Simulation summary

Ca2NbO3N [Cmc21] / r²SCAN (remark: signs depend on the cell's orientation) / electronic part of the linear electro-optic coefficient r33: 3.72 pm/V / electronic part of the linear electro-optic coefficient r13: 1.02 pm/V / electronic part of the linear electro-optic coefficient r23: -0.37 pm/V / electronic part of the linear electro-optic coefficient r51: 0.83 pm/V / electronic part of the linear electro-optic coefficient r42: -0.36 pm/V